{"compound": "SrRh₂B₂", "space_group": "I4/mmm", "method": "r²SCAN", "unit cell volume [Å³]": 160.2, "number of atoms in the cell": 10}
{"compound": "ZrSi₂O₆", "space_group": "C222", "method": "r²SCAN", "unit cell volume [Å³]": 306.7, "number of formula units Z": 2}
{"compound": "Fe₂Co₃Ni₃", "space_group": "R3̄m", "method": "EAM (force field)", "cell volume (hexagonal axes) [Å³]": 270.8, "number of formula units Z": 3}
{"compound": "VFeMo₆B₈", "space_group": "Cm", "method": "GGA-PBEsol", "cell volume V [Å³]": 313.5, "number of atoms in the cell": 32, "volume per atom [Å³]": 9.795}
{"compound": "AgTeSe₂", "space_group": "I4/mmm", "method": "r²SCAN+D4", "unit-cell volume [Å³]": 185.0, "number of atoms in the cell": 8}
{"compound": "Ti₅MnSb₂", "space_group": "I4/mcm", "method": "GGA-PBE", "volume of the unit cell (32 atoms) [Å³]": 566.4, "volume per atom [Å³]": 17.70}
{"compound": "Mg2Sn2GeO8", "space_group": "C2/m", "method": "HSE", "cell volume (26 atoms) [Å³]": 304.1}
{"compound": "CdGa₂O₄ spinel", "method": "LDA", "unit cell volume [Å³]": 629.2, "number of atoms in the cell": 56, "volume per atom [Å³]": 11.24}
{"compound": "In2BP2As", "space_group": "Imm2", "method": "PET-OMAD-S (machine-learned potential)", "cell volume [Å³]": 249.0, "number of formula units Z": 2}
{"compound": "Pt4Be", "space_group": "I4/m", "method": "r²SCAN", "cell volume V (Z = 2) [Å³]": 138.6, "volume per atom [Å³]": 13.86}
{"compound": "Ba₃Mo₂O₉", "space_group": "R3̄c", "method": "HSE", "unit cell volume (hexagonal axes, 84 atoms) [Å³]": 1245}
{"compound": "Ba₁₆InZr₃O₂₄", "space_group": "P1", "method": "r²SCAN0", "cell volume [Å³]": 799.5, "number of formula units Z": 1}
{"compound": "Cd₄S₂SeTe", "space_group": "P3m1", "method": "PET-OMat-S+D3(BJ) (machine-learned potential)", "unit-cell volume [Å³]": 226.2, "number of formula units Z": 1}
{"compound": "HfSi", "space_group": "P6₃/mmc", "method": "MS-PBEl", "conventional cell volume (Z = 2) [Å³]": 95.36}
{"compound": "Pt₃AuPd₂Cu₆", "space_group": "I4mm", "method": "EAM (force field)", "remark": "doubtful: it relaxed to a cell whose proportions differ from the given one's by over 8%", "volume of the conventional unit cell (Z = 2) [Å³]": 316.8}
{"compound": "hexagonal InGaO₃", "space_group": "P6₃/mmc", "method": "GGA-PBEsol", "volume of the conventional unit cell [Å³]": 115.7, "number of formula units Z": 2, "volume per atom [Å³]": 11.57}
{"compound": "Sr₂GeO₄", "space_group": "I4/mmm", "method": "r²SCAN", "cell volume V (Z = 2) [Å³]": 181.6}
{"compound": "CsLiTe", "space_group": "P6̄m2", "method": "PBEsol+D3(BJ)", "conventional cell volume [Å³]": 101.9, "number of formula units Z": 1}
{"compound": "ZrGeO₄", "space_group": "Cmmm", "method": "GGA-PBEsol", "volume of the unit cell [Å³]": 133.6, "number of formula units Z": 2}
{"compound": "InAlN2", "space_group": "Pna21", "method": "GGA-PBEsol", "cell volume V (16 atoms) [Å³]": 203.4, "volume per atom [Å³]": 12.71}
{"compound": "NiAgCu₂", "space_group": "I4̄m2", "method": "HISS", "volume of the unit cell (8 atoms) [Å³]": 103.5, "volume per atom [Å³]": 12.94}
{"compound": "Sb₂SSeI₂", "space_group": "Pmn2₁", "method": "PBE+D3(BJ)", "cell volume V (12 atoms) [Å³]": 357.5}
{"compound": "La3Co2N3", "space_group": "I4/mmm", "method": "r²SCAN", "unit cell volume (16 atoms) [Å³]": 273.1}
{"compound": "ScHf(CN₂)₂N", "space_group": "C2/m", "method": "r²SCAN+rVV10", "unit cell volume (108 atoms) [Å³]": 1414}